Simulation summary

crystal, space group, functional, DOS(EF) (with SOC) [per eV per atom]
MgIn4Sn3, Immm, DFT (r2SCAN), 0.40